Calculated properties

In2O3 (space group Pbcn); DFT (r2SCAN); volume of the conventional unit cell (20 atoms) 246.8 Å³; volume per atom 12.34 Å³
BeAuF7 (space group P3); r²SCAN+rVV10; volume of the conventional unit cell (9 atoms) 127.8 Å³; volume per atom 14.20 Å³
Fe2CoPt (space group Cmmm); DFT (PBEsol); volume of the conventional unit cell (Z = 2) 97.94 Å³
InGaS3 (space group Cmc21); SevenNet-l3i5+D3(BJ) (machine-learned potential); volume of the conventional unit cell (20 atoms) 443.2 Å³; volume per atom 22.16 Å³
BaCaS2 (space group Pnma); DFT (r2SCAN); volume of the conventional unit cell 455.2 Å³; number of atoms in the cell 16; volume per atom 28.45 Å³
Zn5Al4 (space group I4/mmm); DFT (r2SCAN); volume of the conventional unit cell 274.5 Å³; number of formula units Z 2; volume per atom 15.25 Å³
Pt3I8 (space group P41212); r²SCAN+rVV10; volume of the conventional unit cell (44 atoms) 1458 Å³
Li5NCl2 (space group R-3m); DFT (PBE); volume of the conventional unit cell (hexagonal axes) 341.4 Å³; number of atoms in the cell 24
TiMo3Ga2C2 (space group P3m1); PET-MAD-S 1.6 (machine-learned potential); volume of the conventional unit cell 106.5 Å³; number of atoms in the cell 8
SnSiO4 (space group P3121); DFT (r2SCAN); volume of the conventional unit cell 260.5 Å³; number of formula units Z 3
Zr2TiO6 (space group I4/mmm); rigid-ion Morse (force field); volume of the conventional unit cell (18 atoms) 192.9 Å³; volume per atom 10.71 Å³
MgPdO3 (space group R-3); MACE-MPA-0 (machine-learned potential); volume of the conventional unit cell (hexagonal axes) 328.3 Å³; number of formula units Z 6
AgRh (space group P4/mmm); optB86b-vdW; volume of the conventional unit cell 30.85 Å³; number of atoms in the cell 2
Ta2NbRh9 (space group P-3m1); DFT (r2SCAN); volume of the conventional unit cell (Z = 1) 173.1 Å³
Ta2Cr3Fe (space group R-3m); DFT (PBEsol); volume of the conventional unit cell (hexagonal axes) 236.6 Å³; number of atoms in the cell 18
Na3Hg2 (space group P4/mbm); DFT (PBE); volume of the conventional unit cell 294.3 Å³; number of atoms in the cell 10
Na2PuTe3 (space group C2/m); r²SCAN+rVV10; volume of the conventional unit cell (Z = 4) 761.5 Å³
RaPb2O2Te (space group P21/m); r²SCAN+rVV10; volume of the conventional unit cell 327.6 Å³; number of formula units Z 2; volume per atom 27.30 Å³
C6H18Mn2O16 (space group P-1); r²SCAN+U+rVV10; volume of the conventional unit cell (42 atoms) 362.5 Å³
Ti3CoS6 (space group R-3); DFT (r2SCAN); volume of the conventional unit cell (hexagonal axes) 495.1 Å³; number of formula units Z 3
CdIn2GeO6 (space group R3); MACE-MPA-0 (machine-learned potential); volume of the conventional unit cell (hexagonal axes) 374.2 Å³; number of atoms in the cell 30; volume per atom 12.47 Å³
In5Ga2N7 (space group I-4m2); DFT (PBEsol); volume of the conventional unit cell (28 atoms) 398.2 Å³
Pb2AlNbO6 (space group Pmm2); SevenNet-l3i5 (machine-learned potential); volume of the conventional unit cell (Z = 1) 128.1 Å³
Ca2Cu3Ge (space group P63/mmc); DFT (PBEsol); volume of the conventional unit cell 203.5 Å³; number of atoms in the cell 12
Mn5Co (space group Cmmm); PET-OMat-S (machine-learned potential); volume of the conventional unit cell 134.0 Å³; number of formula units Z 2
MgHf2C (space group R3m); DFT (PBEsol); volume of the conventional unit cell (hexagonal axes) 214.2 Å³; number of atoms in the cell 12; volume per atom 17.85 Å³
ZrTi2N (space group Cmmm); DFT (r2SCAN); volume of the conventional unit cell (Z = 2) 121.1 Å³
ZnSiO3 (space group Pm-3m); rigid-ion Morse (force field); volume of the conventional unit cell (Z = 1) 45.75 Å³
Ga2Ge2O7 (space group Fd-3m); MACE-MPA-0 (machine-learned potential); volume of the conventional unit cell (88 atoms) 873.5 Å³
Mg9Zn2As4Te5 (space group R-3m); r²SCAN+rVV10; volume of the conventional unit cell (hexagonal axes) 1372 Å³; number of atoms in the cell 60
TiAu2 (space group I4/mmm); SCAN; volume of the conventional unit cell (6 atoms) 98.52 Å³; volume per atom 16.42 Å³
Zr5Ge4 (space group Pnma); DFT (r2SCAN); volume of the conventional unit cell (Z = 4) 697.0 Å³